First-principles data

According to r²SCAN + spin-orbit coupling, Li2CeN2 (space group P-3m1) has a spin-splitting energy ΔE (VB) of 0.00 meV, a linear spin-splitting coefficient for holes of 0.00 eV Å, a conduction band spin-splitting energy of 0.00 meV and a SOC-induced spin-splitting parameter α (conduction band) of 0.00 eV Å.

At the r²SCAN+DMFT at 600 K with a fixed double counting, paramagnetic level, TiVZn4 (space group F-43m) (double counting: fixed, bands: r2scan, kelvin: 600) shows a paramagnetic DMFT band gap of 0.0 eV, a DMFT long-time local moment along one axis in the paramagnetic state, maximum over sites of 1.73 μ_B and a largest equal-time local moment ⟨m_z²⟩^(1/2) from dynamical mean-field theory (DMFT) of 2.54 μ_B.

According to r²SCAN+rVV10, C9H9ClCuN5 (space group P-1) has a CBM effective mass of 3.10 m₀.

According to r2SCAN meta-GGA, Y2Co2In (space group C2/c) has an E_form of -0.2 eV atom⁻¹.

At the r2SCAN meta-GGA level, Y2Si2O7 (space group P21/m) shows an elastic modulus c46 of -15.6 GPa.

At the r²SCAN + spin-orbit coupling level, electrons in the conduction band of HfTe5 (space group Cmcm) (remark: The undoped crystal's own electrons and holes change the coefficient by 10 μV/K or more up to 10¹⁹ per cm³ at 300 K, up to 10²⁰ at 600 K and up to 10²⁰ at 900 K, and the second set's often at heavier doping and lower temperature too. Those values hang on the gap, and on giving electrons and holes the same relaxation time. r2SCAN can close a real gap. HSE06 gives these bands a gap of 0.06 eV) shows a S (600 K, doping 1e+18 cm⁻³) of -79 uV/K, a S (600 K, doping 1e+19 cm⁻³) of -107 uV/K, a S (600 K, doping 1e+20 cm⁻³) of -215 uV/K and a S (600 K, doping 1e+21 cm⁻³) of -98 uV/K.

At the GGA-PBEsol level, CaBrCl (space group Cmmm) (1/1 SL) shows a mean Cl–neighbor distance (3 nearest neighbors) of 2.728 Å.

According to r²SCAN+U shifted to the HSE06 gap, MnTaO4 (space group P-1) has a direct-transition absorption onset at α = 1 × 10⁴ cm⁻¹ of 2.99 eV, a calculated energy difference ΔE (absorption onset minus band gap) of 0.24 eV, a direct-transition absorption onset at α = 10 × 10⁴ cm⁻¹ of 4.09 eV, an α at 589 nm (direct transitions only) of 0.00 per μm and an ideal solar cell efficiency η (thickness L = 0.5 μm, direct absorption) of 5.0 %.

According to HSE06 hybrid DFT, RbCuCdO2 (space group P2/c) has a calculated minimum vertical gap between the valence and conduction bands of 3.00 eV and a calculated SOC-corrected band gap of 2.75 eV.

At the r²SCAN+rVV10 level, AgMg2GaSe4 (space group I-42m) shows a slope of Eg versus pressure of 64.5 meV/GPa, a calculated dE_g/d ln V of -3.54 eV, a calculated derivative of the smallest direct gap with respect to ln V of -3.54 eV and an incompressibility K of 54.9 GPa.

At the SevenNet-l3i5 (machine-learned potential) level, a Si_P center (site 2 of 2) in RbP2H3O6 (space group P-1) (sublattice concentration 1/4) shows an energy of substitution of 0.0 eV.

At the r²SCAN+rVV10 level, the (10-17) surface plane of As3Se2 (space group R-3m) (remark: perhaps lowered by a distortion) shows a surface energy of 0.3 J/m2.

At the HSE06 + spin-orbit coupling level, electrons in Ba6ZrS8 (space group Fm-3m) shows a peak relaxation-time-normalized power factor at 300 K of 11 ×10¹⁰ W/(m K² s), a peak relaxation-time-normalized power factor at 600 K of 28 ×10¹⁰ W/(m K² s) and a peak relaxation-time-normalized power factor at 900 K of 43 ×10¹⁰ W/(m K² s).

At the r2SCAN meta-GGA level, Ba5Sr4Mg2 (space group Pbam) shows an E above hull of 29 meV per atom, a cohesive energy Ec of 1.90 eV atom⁻¹ and a crystal density of 2.97 g/cc.

At the r2SCAN meta-GGA level, Nb3Al2C (space group P4132) shows a magnetization M of 0.0 μ_B/atom.

At the r2SCAN meta-GGA level, a neutral V_Mn center (site 1 of 2) in Co2Mn3O8 (space group C2/m) (calculated in a cell of 26 atoms) shows a calculated widest DOS gap near the Fermi level EF of 0.496 eV and a calculated HOMO-LUMO gap of 0.496 eV.

According to r2SCAN meta-GGA, Ti2VMo6 (space group C2/m) has a shear elastic modulus of 74.8 GPa, an elastic modulus of 201 GPa, a Poisson ratio of 0.35, a crystal density of 8.67 g/cc, an incompressibility K of 219 GPa and a universal anisotropic index of 0.68.

According to an optimally tuned hybrid (PBE-based), Na2HgSiTe4 (space group I-42m) has an optimally tuned αSR of 31.3 % and a ⟨r²⟩ − ⟨r⟩² of the Wannier function used for tuning of 3.05 Å².

According to GW (G0W0@r²SCAN), LaAuO2 (space group P63/mmc) (start: r²SCAN) has a calculated band gap Eg of 4.1 eV.

At the r2SCAN meta-GGA level, BaRuSbO6 (space group P312) shows an ω_max of 680 cm-1, a zone-center wavenumber νLO of the highest longitudinal mode of 672 cm-1, an average phonon wavenumber of 360 cm-1, a first-moment Debye temperature of 690 K, a maximum phonon gap width Δω_max of 106 cm-1 and a ZPE of 66.9 meV per atom.

According to AMSET without the carriers' screening of phonons (r²SCAN's bands fitted to HSE06's, with spin-orbit coupling), chalcopyrite BeGeP2 has a μn at 600 K from AMSET of 165 cm² V⁻¹ s⁻¹, a maximum n-type power factor at 600 K (AMSET) of 39.7 μW/(cm K²), an AMSET thermopower at n = 10¹⁹ cm⁻³ and T = 600 K of -365 uV/K, a maximum figure of merit zT under electron doping at 600 K using an assumed lattice thermal conductivity of 1.07, an AMSET-calculated n-type mobility at 600 K along the axis with the second-highest mobility of 198 cm² V⁻¹ s⁻¹ and an inverse electron lifetime due to polar phonons in the impurity-free crystal at 600 K of 21.2 per ps.

According to r2SCAN meta-GGA, Sn and Ti on each other's sites in Ti3SnC (space group Cmcm) (charge: 0) has an antisite pair formation energy (nearby sites) of 4.03 eV.

At the r²SCAN+rVV10 level, Ba3MgUS6 (space group R-3c) (600 K) shows a median mean free path of heat-carrying phonons of 19 nm, a median velocity of the phonons responsible for heat conduction of 2.4 km/s and a median relaxation time of heat-carrying phonons of 7.4 ps.

At the r2SCAN meta-GGA level, CaB2O4 (space group C2/c) shows a calculated band gap Eg of 6.0 eV.

At the HSE06 hybrid DFT level, PbY2ZrO6 (space group R3) shows a calculated band gap Eg of 4.0 eV.

According to r²SCAN+SOC, the (110) surface plane of Ta5W4Ru (space group P4/mmm) (6.8 Å slab) has a N(E) within ~0.2 eV of EF of 0.936 states/eV per atom.

At the PET-OMAD-S (machine-learned potential) level, V2Ta3Nb2C7 (space group R3m) shows an elastic tensor component C44 of 197.7 GPa, a Poisson's ratio (Hill) of 0.265, a vL (polycrystal) of 6.969 km/s, a polycrystalline shear wave velocity of 3.938 km/s and a ΘD (elastic) of 598.3 K.

At the r²SCAN with HSE06 band edges level, a La_Ca center in CaIn2O4 (space group Fd-3m) (growth conditions most conducive to defect formation) (remark: further charges may be stable) shows a midgap formation energy of -0.88 eV.

At the r2SCAN meta-GGA level, La6N3S4Cl (space group Pnma) shows a mean atomic volume of 24 Å^3/atom.

According to r²SCAN + spin-orbit coupling, CoRh5Pt6 (space group Immm) has a Co orbital moment for magnetization along the b axis of 0.096 μ_B.

At the GGA-PBEsol level, Mg3Rh2CuIn3 (space group P-62m) shows a minimum optical phonon frequency ω_min at the Γ point (imaginary modes negative) of 94.28 cm-1, a ρab (phonon-limited, 300 K) of 15.92 uOhm cm, a phonon-induced electrical resistivity in the c direction at 300 K of 25.22 uOhm cm, an EPC constant λ of 0.304 and an electron mean free path λ (300 K) of 9.714 nm.

According to r2SCAN meta-GGA, ScNiZn11 (space group C2/m) has a bulk modulus B of 104 GPa.